Calculated properties

Within r2SCAN, Sn2PtBa2 (space group C2/m, no. 12) is found to have an energy above the convex hull of 88 meV atom⁻¹, an E_coh per atom of 4.08 eV atom⁻¹, a density of states at the Fermi energy of 0.51 per eV per atom, a γ_band of 6.00 mJ/(mol K²), a density of 7.24 g/cm³ and a ΔHf (incl. SOC) of -0.816 eV atom⁻¹. Within r2SCAN, Ti6PtBi2 (space group P-62m) is found to have an energy above the convex hull of 73 meV atom⁻¹, an E_coh per atom of 4.64 eV atom⁻¹, a density of states at the Fermi energy of 0.63 per eV per atom, a γ_band of 13.41 mJ/(mol K²), a density of 8.71 g/cm³ and a ΔHf (incl. SOC) of -0.358 eV atom⁻¹. GaCs5As2 (space group R-3m, no. 166) was studied in r²SCAN+rVV10, where its energy above the convex hull equals 139 meV atom⁻¹, its E_coh per atom equals 2.02 eV atom⁻¹, its density of states at the Fermi energy equals 0.36 per eV per atom, its γ_band equals 6.72 mJ/(mol K²) and its density equals 2.73 g/cm³. Y2Fe12Co5 (space group R-3m) was studied in r2SCAN, where its energy above the convex hull equals 86 meV atom⁻¹, its E_coh per atom equals 4.67 eV atom⁻¹, its density of states at the Fermi energy equals 0.67 per eV per atom, its γ_band equals 29.8 mJ/(mol K²) and its density equals 7.40 g/cm³. MnCrMo (space group Imma, no. 74) was studied in r2SCAN, where its energy above the convex hull equals 226 meV atom⁻¹, its E_coh per atom equals 3.89 eV atom⁻¹, its density of states at the Fermi energy equals 1.04 per eV per atom, its γ_band equals 7.35 mJ/(mol K²) and its density equals 8.63 g/cm³. Sn3AuPd4Ca2 (space group P-4m2, no. 115) was studied in r2SCAN, where its energy above the convex hull equals 63 meV atom⁻¹, its E_coh per atom equals 4.03 eV atom⁻¹, its density of states at the Fermi energy equals 0.48 per eV per atom, its γ_band equals 11.2 mJ/(mol K²), its density equals 8.19 g/cm³ and its ΔHf (incl. SOC) equals -0.652 eV atom⁻¹. Ni2Mg4La (space group P4_2/mnm, no. 136) was studied in r2SCAN, where its energy above the convex hull equals 46 meV atom⁻¹, its E_coh per atom equals 2.99 eV atom⁻¹, its density of states at the Fermi energy equals 0.50 per eV per atom, its γ_band equals 8.19 mJ/(mol K²) and its density equals 4.19 g/cm³. Within r2SCAN, Ca6Sr3Ba2 (space group Immm, no. 71) is found to have an energy above the convex hull of 63 meV atom⁻¹, an E_coh per atom of 1.94 eV atom⁻¹, a density of states at the Fermi energy of 0.91 per eV per atom, a γ_band of 23.4 mJ/(mol K²) and a density of 2.28 g/cm³.